Calculated properties

CrFe$_3$ intermetallic (Immm) / r2SCAN meta-GGA / intensity reflection coefficient at 450 nm 56 % / intensity reflection coefficient at 550 nm 55 % / intensity reflection coefficient at 633 nm 56 % / intensity reflection coefficient at 650 nm 57 %
ErYO$_2$Se (P3m1) / r2SCAN meta-GGA / electron effective mass 0.65 m₀
Y6RhSe3S2 (C2/m) / r2SCAN meta-GGA / real relative permittivity (n² − k²) at 633 nm -0.87 / optical dielectric constant (imaginary part, 633 nm) 6.5
EuMg(CO$_3$)$_2$ (R-3) / r2SCAN meta-GGA / magnitude of e²qQ/h at the Mg site 0.128 MHz / maximum magnesium nuclear quadrupole resonance (NQR) frequency 0.038 MHz / electric field gradient (EFG) V$_{zz}$ at carbon nuclei 3.02 ×10²¹ V/m² / EFG asymmetry parameter η at the C site 0.00 / electric field gradient (EFG) V$_{zz}$ at oxygen nuclei 12.3 ×10²¹ V/m² / EFG asymmetry parameter η at the O site 0.95